Computed values

Q: What does r2SCAN meta-GGA give for a V_N^{0} center in Ti16C5N3 [Cm, monoclinic] (N-rich limit)?
A: The formation energy is 4.74 eV.

Task: estimate the r2SCAN meta-GGA result for aluminium tantalate [Pnc2, orthorhombic].
Answer: largest shear thickness coupling k2 10.8 %, largest clamped film e31f 1.82 C/m² and largest harvesting figure 17.9 GPa

Task: estimate the r²SCAN+rVV10 result for the 121Sb Mössbauer spectrum of CsNa2SbBr6 [R3].
Answer: isomer shift against InSb (Sb) -9.49 mm/s, quadrupole coupling (Sb) 1.19 mm/s, field gradient Vzz (Sb) -2.71 ×10²¹ V/m² and field gradient's asymmetry (Sb) 0.00

Q: What does r2SCAN meta-GGA give for silicon dicarbide [Pna21, orthorhombic]?
A: The net magnetic moment is 0.00 μB/atom.

Task: estimate the r²SCAN+rVV10 result for Rb2CuAlAs2 [Ibam, orthorhombic].
Answer: bulk modulus 28 GPa

Task: estimate the mBEEF result for a V_O^{0} center in Y9In3O2 [P-3m1, trigonal] (28-atom supercell, referenced to the pure elements) (remark: doubtful: it includes the strain energy of another functional's geometry).
Answer: formation energy 6.58 eV

Q: What does r2SCAN meta-GGA give for EuAuSn [Imm2]?
A: The sizes of spin moments (with spin-orbit coupling, Eu) is 6.79 μB.

Task: estimate the HSE06+BSE result for Na5InF8 [I-4, tetragonal].
Answer: binding energy of the lowest direct exciton 2.051 eV, energy of the lowest bright exciton 4.794 eV, onset of strong absorption (10 per μm) 5.147 eV, reflectance at 589 nm 4.089 % and refractive index at 589 nm 1.507

Task: estimate the r2SCAN meta-GGA result for Hf2Cu [C2/m, monoclinic].
Answer: unscreened plasma energy of free electrons 2.95 eV, least unscreened plasma energy over polarisations 2.36 eV, lowest plasmon 15.71 eV, plasmonic quality −ε1/ε2 at 633 nm 0.19, sunlight absorbed by an opaque piece 41 % and daylight through a 10 nm film 24 %

Task: estimate the r2SCAN meta-GGA result for Cs2SrV4O12 [P4/mmm, tetragonal].
Answer: highest phonon frequency 1036 cm-1, highest longitudinal phonon frequency at gamma 1025 cm-1, mean phonon frequency 359 cm-1, Debye temperature of the mean phonon frequency 688 K, widest phonon gap 131 cm-1 and zero point energy 66.7 meV/atom

Task: estimate the r²SCAN+U+rVV10 result for MnAl2I6Br2 [C2/m, monoclinic].
Answer: sizes of spin moments (with spin-orbit coupling, Mn) 4.62 μB

Task: estimate the r2SCAN meta-GGA result for orthorhombic palladium monosilicide (under 3 GPa pressure).
Answer: density of states within about 0.2 eV of the Fermi level 0.230 states/eV per atom

Task: estimate the r2SCAN meta-GGA result for ScHfIr6 [P4/mmm].
Answer: wavelength (dip in reflectance) 450 nm and reflectance (dip in reflectance) 40 %

Q: What does r2SCAN meta-GGA give for Ir3PdAl4 [P4/mmm, tetragonal]?
A: The nearest neighbours (Ir–Al) is 2.60 Å and the nearest neighbours (Pd–Al) is 2.60 Å.

Task: estimate the optB88-vdW result for a V_As^{0} center (site 5 of 6) in In4GaBAs6 [P1, triclinic] (36-atom supercell, referenced to the pure elements) (remark: doubtful: it includes the strain energy of another functional's geometry).
Answer: formation energy 0.79 eV

Q: What does strained cells' stresses (r²SCAN+rVV10) give for Cd3Te2S [Cmc21, orthorhombic] (temperature: 900, bands: hse06, carriers: electrons, doping: 19)?
A: The longitudinal modulus, as AMSET was given it is 67 GPa.